DFT-r2SCAN run on Sr2AgIn2 (C2/m) finished: L* = 80, a* = -3, b* (CIELAB color) = 9, metric chroma C*_ab = 9
r2SCAN+rVV10 run on NaAg2Cl5 (Cmcm, #63) finished: m_e* = 1.30 m_0
DFT-r2SCAN run on KH3PO3F (P21/c, #14) finished: average vibrational frequency of the potassium atoms = 123 cm-1, average vibrational frequency of the hydrogen atoms = 1478 cm-1, average vibrational frequency of the phosphorus atoms = 564 cm-1, average vibrational frequency of the oxygen atoms = 471 cm-1, average vibrational frequency of the fluorine atoms = 224 cm-1
DFT-HSE06 run on Th2Os2Si2C (C2/m, #12) finished: calculated electronic band gap = 0.00 eV
DFT-r2SCAN run on TiAgZn4 (P6/mmm, #191) finished: principal component of the electric field gradient at the titanium site = -3.21 ×10²¹ V/m², Ti quadrupolar asymmetry parameter η_Q = 0.00, magnitude of e²qQ/h at the Ti site = 19.2 MHz, position of the highest-frequency peak in the titanium NQR spectrum = 4.11 MHz, principal component of the electric field gradient at the silver site = -8.36 ×10²¹ V/m², Ag quadrupolar asymmetry parameter η_Q = 0.00
DFT-r2SCAN run on Ti6ZnSb2 (P-62m) finished: L* = 76, a* = 4, b* (CIELAB color) = 0.00, metric chroma C*_ab = 4
DFT-r2SCAN run on AgAlO2 (Pna21), (100) surface, ending in O over AgAl finished: energy of filled surface states above the top of the valence band = 0.69 eV, average surface stress (f_xx + f_yy)/2 (positive in tension) = 0.1 N/m
strained cells' stresses (r2SCAN) run on Li2HgGeTe4 (I-42m, #121), temperature: 600, bands: hse06, carriers: electrons, doping: 19 finished: longitudinal modulus C_L as entered in AMSET = 44 GPa
DFT-r2SCAN run on Na2TiAlTe4 (P-3m1, #164), periodic 2/2 multilayer finished: calculated density = 4.874 g/cm3, average nearest-neighbor distance ⟨d_NN⟩ = 2.921 Å, a = 4.072 Å, cell parameter along the c axis = 29.95 Å, average distance from Ti to its 6 nearest neighbors = 2.848 Å, average distance from Al to its 6 nearest neighbors = 2.816 Å
DFT-r2SCAN run on Ti4GaB7 (Cmcm), (010) surface finished: electron work function = 3.68 eV
DFT-r2SCAN run on La4Rh2Zn5 (P2/m, #10) finished: average Bader volume per La atom = 23.7 Å³, average Bader volume per Rh atom = 23.2 Å³, average Bader volume per Zn atom = 23.5 Å³
r2SCAN with HSE06 band edges run on Ca4SiN4 (P21/c), Al on Si's site (remark: further charges may be stable) finished: emission linewidth at room temperature for electron capture by the 0 charge state = 0.50 eV
r2SCAN+rVV10 with HSE06 band edges run on monoclinic HfSe3(001) on top of cubic Si(110), lattice match 3 finished: valence band offset E_v(HfSe3) − E_v(Si) = -0.308 eV, conduction band offset E_c(HfSe3) − E_c(Si) = -0.598 eV
r2SCAN+rVV10 run on CeVSb3 (Pbcm, #57) finished: plasma energy = 2.50 eV, rms Fermi velocity ⟨v_F²⟩^(1/2) = 3.47 ×10⁵ m/s, ρλ = 34.1 ×10⁻¹⁶ Ω m², plasma frequency along the direction where it is lowest = 0.68 eV, largest principal plasma frequency = 3.06 eV, product of resistivity and electron mean free path along the most favourable axis = 23.2 ×10⁻¹⁶ Ω m²
DFT-r2SCAN run on GdFeCo (Imma, #74) finished: V/N = 16.4 Å^3/atom
r2SCAN+rVV10 run on Sr2PtP (P21/m, #11) finished: plasma energy = 2.37 eV, rms Fermi velocity ⟨v_F²⟩^(1/2) = 3.26 ×10⁵ m/s, ρλ = 30.9 ×10⁻¹⁶ Ω m², plasma frequency along the direction where it is lowest = 1.36 eV, largest principal plasma frequency = 3.45 eV, product of resistivity and electron mean free path along the most favourable axis = 16.5 ×10⁻¹⁶ Ω m²